| Crystal | Symmetry | Theory | Result | measured |
|---|---|---|---|---|
| NiPt3Ga | Cmcm | DFT-r2SCAN | magnetisation μ_0M 0.20 T; spin polarisation at the Fermi level -35 % | - |
| ScMg4 | I4/m | DFT-r2SCAN | magnetisation μ_0M 0.039 T; spin polarisation at the Fermi level 4 % | - |
| Ag6SiF12 | R-3 | DFT-r2SCAN | magnetisation μ_0M 0.085 T; spin polarisation at the Fermi level -100 % | - |
| Na2SrPuF8 | I-4m2 | DFT-r2SCAN | magnetisation μ_0M 0.27 T | - |
| FePd (iron palladium) | Pmma | DFT-r2SCAN | magnetisation μ_0M 1.49 T; spin polarisation at the Fermi level -60 % | FePd (L1_0, P4/mmm): saturation magnetisation = 1.382 T (298 K) |
| AgPd2F6 | C2/m | DFT-r2SCAN | magnetisation μ_0M 0.077 T | - |
| pyrochlore Mn2Sc2O7 | - | r²SCAN+U | magnetisation μ_0M 0.63 T | - |
| TlSrCrF6 | Imma | r²SCAN+U | magnetisation μ_0M 0.24 T | - |
| RbPuO3Cl | P2_1/m | r²SCAN+U | magnetisation μ_0M 0.18 T | - |
| La6PtP2Se3 | C2/m | r²SCAN+rVV10 | magnetisation μ_0M 0.018 T; spin polarisation at the Fermi level -1 % | - |
| K3Cr2Cl7 | I4/mmm | r²SCAN+U+rVV10 | magnetisation μ_0M 0.31 T; spin polarisation at the Fermi level 100 % | - |
| SnW3(PO4)6 | P1 | r²SCAN+U | magnetisation μ_0M 0.098 T | - |
| C4H10Cl4NbS2 | P2_1 | r²SCAN+rVV10 | magnetisation μ_0M 0.040 T | - |
| FrAmCl3 | I4/mcm | r²SCAN+rVV10 | magnetisation μ_0M 0.47 T | - |
| RbCuAm2S4 | Cmcm | DFT-r2SCAN | magnetisation μ_0M 0.71 T; spin polarisation at the Fermi level 100 % | - |
| Sc10B2Br15 | P-1 | DFT-r2SCAN | magnetisation μ_0M 0.017 T; spin polarisation at the Fermi level -55 % | - |
| Tl3U2TiSe6 | C2/m | r²SCAN+rVV10 | magnetisation μ_0M 0.25 T; spin polarisation at the Fermi level 100 % | - |
| BaYMg2 | P4/mmm | DFT-r2SCAN | magnetisation μ_0M 0.024 T; spin polarisation at the Fermi level -12 % | - |
| NiV9O15 | P-1 | r²SCAN+U | magnetisation μ_0M 0.69 T; spin polarisation at the Fermi level 100 % | - |
| CoGa2 | P4/mmm | DFT-r2SCAN | magnetisation μ_0M 0.019 T; spin polarisation at the Fermi level -4 % | - |
| Ba2YZrO6 | Fm-3m | DFT-r2SCAN | magnetisation μ_0M 0.073 T; spin polarisation at the Fermi level -99 % | - |
| MnCrS4 | C2/m | r²SCAN+rVV10 | magnetisation μ_0M 0.57 T; spin polarisation at the Fermi level 74 % | - |
| Ta5VPt2 | P-4m2 | DFT-r2SCAN | magnetisation μ_0M 0.089 T; spin polarisation at the Fermi level 18 % | - |
| Bi2MgRhO6 | P2_1/c | DFT-r2SCAN | magnetisation μ_0M 0.095 T; spin polarisation at the Fermi level -85 % | - |
| CoNpF6 | R-3m | r²SCAN+U | magnetisation μ_0M 0.47 T | - |
| CsCuInCl6 | C2 | r²SCAN+rVV10 | magnetisation μ_0M 0.042 T | - |
| ZrFe4As2 | P4_2/mnm | DFT-r2SCAN | magnetisation μ_0M 1.16 T; spin polarisation at the Fermi level -52 % | - |
| Na2Cu2NpS4 | C2/m | DFT-r2SCAN | magnetisation μ_0M 0.19 T | - |
| Mg2ZnNpO6 | R3 | DFT-r2SCAN | magnetisation μ_0M 0.10 T | - |
| Rb2NaCu2Cl6 | C2/m | r²SCAN+U+rVV10 | magnetisation μ_0M 0.039 T; spin polarisation at the Fermi level -100 % | - |
| MgCd2NpO6 | P2_1/c | DFT-r2SCAN | magnetisation μ_0M 0.095 T | - |
| Sr6As2PSe | P2_1/c | r²SCAN+rVV10 | magnetisation μ_0M 0.034 T; spin polarisation at the Fermi level 89 % | - |